First-principles data

Formula, Symmetry, Functional, Result
Zr2Nb3C2N3, I4mm, GGA-PBE, unit cell volume 231.7 Å³; number of atoms in the cell 20; volume per atom 11.59 Å³
ScAuSb2, P-3m1, r2SCAN+rVV10, volume of the unit cell 95.88 Å³; number of atoms in the cell 4
PdNi, R-3m, LDA, "unit cell volume (hexagonal axes, Z = 3) 73.80 Å³"
MgPdF6, Fm-3m, r²SCAN, unit cell volume (32 atoms) 463.7 Å³; volume per atom 14.49 Å³